Within vdW-DF2, Zn6NSbBi2 (Fm-3m) is found to have a volume of the conventional unit cell of 966.9 Å³ and a number of atoms in the cell of 40.
Within DFT-r2SCAN, wurtzite MgO (No. 186) is found to have a volume of the conventional unit cell (Z = 2) of 46.93 Å³.
Mg5 S6 Zn1 (No. 12) was studied in DFT-PBEsol, where its volume of the conventional unit cell equals 410.5 Å³, its number of formula units Z equals 2 and its volume per atom equals 17.11 Å³.
Ga1 O2 Sb1 Se1 (No. 99) was studied in MACE-MPA-0 (machine-learned potential), where its volume of the conventional unit cell (Z = 1) equals 85.15 Å³.